Computed values

Zr2TiNi4Sb4 (I-42m), at 600 K / r2SCAN / frequency at which the normalised accumulated lattice thermal conductivity for 100 nm crystallites reaches 50%: 69 cm-1 / frequency at which the normalised accumulated lattice thermal conductivity for 100 nm crystallites reaches 90%: 155 cm-1
La5Y3O12 (I212121), at 600 K / r2SCAN / frequency at which the normalised accumulated lattice thermal conductivity for 100 nm crystallites reaches 50%: 53 cm-1 / frequency at which the normalised accumulated lattice thermal conductivity for 100 nm crystallites reaches 90%: 121 cm-1
Zr<sub>3</sub>Ni<sub>4</sub>Bi<sub>4</sub> (I-42m), calculated at 300 K / r2SCAN / frequency at which the normalised accumulated lattice thermal conductivity for 100 nm crystallites reaches 50%: 55 cm-1 / frequency at which the normalised accumulated lattice thermal conductivity for 100 nm crystallites reaches 90%: 113 cm-1
beta-WB, calculated at 600 K / r2SCAN / frequency at which the normalised accumulated lattice thermal conductivity for 100 nm crystallites reaches 50%: 117 cm-1 / frequency at which the normalised accumulated lattice thermal conductivity for 100 nm crystallites reaches 90%: 179 cm-1
aluminium trichloride (C2/m), 300 K / r²SCAN+rVV10 / frequency at which the normalised accumulated lattice thermal conductivity for 100 nm crystallites reaches 50%: 78 cm-1 / frequency at which the normalised accumulated lattice thermal conductivity for 100 nm crystallites reaches 90%: 196 cm-1
NiCO3 (R-3c), at 300 K / r²SCAN+U / frequency at which the normalised accumulated lattice thermal conductivity for 100 nm crystallites reaches 50%: 139 cm-1 / frequency at which the normalised accumulated lattice thermal conductivity for 100 nm crystallites reaches 90%: 265 cm-1
RbSb<sub>2</sub> (C2/m), calculated at 600 K / r²SCAN+rVV10 / frequency at which the normalised accumulated lattice thermal conductivity for 100 nm crystallites reaches 50%: 31 cm-1 / frequency at which the normalised accumulated lattice thermal conductivity for 100 nm crystallites reaches 90%: 72 cm-1
CaNiSi<sub>2</sub>O<sub>6</sub> clinopyroxene, calculated at 600 K / r²SCAN+U / frequency at which the normalised accumulated lattice thermal conductivity for 100 nm crystallites reaches 50%: 114 cm-1 / frequency at which the normalised accumulated lattice thermal conductivity for 100 nm crystallites reaches 90%: 448 cm-1
Dy<sub>2</sub>SnS<sub>5</sub> (Pbam), calculated at 300 K / r2SCAN / frequency at which the normalised accumulated lattice thermal conductivity for 100 nm crystallites reaches 50%: 69 cm-1 / frequency at which the normalised accumulated lattice thermal conductivity for 100 nm crystallites reaches 90%: 189 cm-1
SnGeVO<sub>6</sub> (P4<sub>2</sub>nm), calculated at 600 K / r²SCAN+U / frequency at which the normalised accumulated lattice thermal conductivity for 100 nm crystallites reaches 50%: 115 cm-1 / frequency at which the normalised accumulated lattice thermal conductivity for 100 nm crystallites reaches 90%: 298 cm-1
Ba<sub>2</sub>Co<sub>2</sub>ClF<sub>7</sub> (P2<sub>1</sub>/m), calculated at 300 K / r²SCAN+U / frequency at which the normalised accumulated lattice thermal conductivity for 100 nm crystallites reaches 50%: 49 cm-1 / frequency at which the normalised accumulated lattice thermal conductivity for 100 nm crystallites reaches 90%: 288 cm-1
Na8UO6 (R-3), at 300 K / r²SCAN+rVV10 / frequency at which the normalised accumulated lattice thermal conductivity for 100 nm crystallites reaches 50%: 48 cm-1 / frequency at which the normalised accumulated lattice thermal conductivity for 100 nm crystallites reaches 90%: 156 cm-1
Fe<sub>2</sub>(HPO<sub>3</sub>)<sub>3</sub> (P6<sub>3</sub>/m), calculated at 300 K / r²SCAN+U / frequency at which the normalised accumulated lattice thermal conductivity for 100 nm crystallites reaches 50%: 55 cm-1 / frequency at which the normalised accumulated lattice thermal conductivity for 100 nm crystallites reaches 90%: 162 cm-1
IrSiTe (P2<sub>1</sub>/c), calculated at 600 K / r2SCAN / frequency at which the normalised accumulated lattice thermal conductivity for 100 nm crystallites reaches 50%: 81 cm-1 / frequency at which the normalised accumulated lattice thermal conductivity for 100 nm crystallites reaches 90%: 128 cm-1
BaIn<sub>2</sub>F<sub>8</sub> (C2/m), calculated at 300 K / r2SCAN / frequency at which the normalised accumulated lattice thermal conductivity for 100 nm crystallites reaches 50%: 74 cm-1 / frequency at which the normalised accumulated lattice thermal conductivity for 100 nm crystallites reaches 90%: 222 cm-1
Nd<sub>4</sub>S<sub>3</sub>Br<sub>6</sub> (C2/c), calculated at 300 K / r²SCAN+rVV10 / frequency at which the normalised accumulated lattice thermal conductivity for 100 nm crystallites reaches 50%: 60 cm-1 / frequency at which the normalised accumulated lattice thermal conductivity for 100 nm crystallites reaches 90%: 236 cm-1
CaN (C2/m), at 300 K / r2SCAN / frequency at which the normalised accumulated lattice thermal conductivity for 100 nm crystallites reaches 50%: 112 cm-1 / frequency at which the normalised accumulated lattice thermal conductivity for 100 nm crystallites reaches 90%: 255 cm-1
B2 Ba1 Mg1 O5 (No. 14), 600 K / r2SCAN / frequency at which the normalised accumulated lattice thermal conductivity for 100 nm crystallites reaches 50%: 54 cm-1 / frequency at which the normalised accumulated lattice thermal conductivity for 100 nm crystallites reaches 90%: 294 cm-1
InAlRuO<sub>6</sub> (P-31c), calculated at 600 K / r2SCAN / frequency at which the normalised accumulated lattice thermal conductivity for 100 nm crystallites reaches 50%: 88 cm-1 / frequency at which the normalised accumulated lattice thermal conductivity for 100 nm crystallites reaches 90%: 243 cm-1
BaSrNiWO<sub>6</sub> (F-43m), calculated at 300 K / r²SCAN+U / frequency at which the normalised accumulated lattice thermal conductivity for 100 nm crystallites reaches 50%: 115 cm-1 / frequency at which the normalised accumulated lattice thermal conductivity for 100 nm crystallites reaches 90%: 395 cm-1
Ca<sub>3</sub>BiTe (Cmce), calculated at 300 K / r²SCAN+rVV10 / frequency at which the normalised accumulated lattice thermal conductivity for 100 nm crystallites reaches 50%: 36 cm-1 / frequency at which the normalised accumulated lattice thermal conductivity for 100 nm crystallites reaches 90%: 116 cm-1
Dy<sub>3</sub>NiGaS<sub>7</sub> (P6<sub>3</sub>), calculated at 600 K / r2SCAN / frequency at which the normalised accumulated lattice thermal conductivity for 100 nm crystallites reaches 50%: 39 cm-1 / frequency at which the normalised accumulated lattice thermal conductivity for 100 nm crystallites reaches 90%: 103 cm-1
LaAgO<sub>2</sub> (P6<sub>3</sub>/mmc), calculated at 600 K / r2SCAN / frequency at which the normalised accumulated lattice thermal conductivity for 100 nm crystallites reaches 50%: 51 cm-1 / frequency at which the normalised accumulated lattice thermal conductivity for 100 nm crystallites reaches 90%: 169 cm-1
NiSiSe<sub>3</sub> (C2/m), calculated at 300 K / r²SCAN+rVV10 / frequency at which the normalised accumulated lattice thermal conductivity for 100 nm crystallites reaches 50%: 73 cm-1 / frequency at which the normalised accumulated lattice thermal conductivity for 100 nm crystallites reaches 90%: 139 cm-1